{"formula": "Cu2 Te1", "sg": "Cmcm, #63", "xc": "r2SCAN+D3(BJ)", "volume of the conventional unit cell [Å³]": 229.6, "number of atoms in the cell": 12}
{"formula": "Cl7 K3 Re1", "sg": "Cm, #8", "xc": "r2SCAN+rVV10", "volume of the conventional unit cell [Å³]": 627.9, "number of formula units Z": 2}
{"formula": "Cs1 Sb1 Sn1", "sg": "P6_3mc, #186", "xc": "vdW-DF-C09", "volume of the conventional unit cell (6 atoms) [Å³]": 242.1}
{"formula": "Au5 Br2 Cl3", "sg": "Immm, #71", "xc": "DFT-PBEsol", "volume of the conventional unit cell [Å³]": 429.4, "number of formula units Z": 2}
{"formula": "B4 V3", "sg": "Immm, #71", "xc": "SevenNet-l3i5 (machine-learned potential)", "volume of the conventional unit cell [Å³]": 119.9, "number of formula units Z": 2}
{"formula": "C41H35FeNP2", "sg": "P1", "xc": "r2SCAN+rVV10", "volume of the conventional unit cell (Z = 1) [Å³]": 778.4}
{"formula": "Al2 Ba1 Si1 Sn1", "sg": "P3m1, #156", "xc": "hybrid DFT (HSE06)", "volume of the conventional unit cell [Å³]": 134.8, "number of atoms in the cell": 5}
{"formula": "Ca4 Ge1 O8 Si1", "sg": "Cmmm, #65", "xc": "DFT-PBEsol", "volume of the conventional unit cell [Å³]": 312.0, "number of formula units Z": 2}